crystal & symmetry & case & theory & contribution of {001} to the surface area of the equilibrium crystal shape (ECS) [%] \\
\hline
KGaO$_{2}$ & I$\bar{4}$2d, no. 122 & face: (0 0 1) & r²SCAN+rVV10 & 5 \\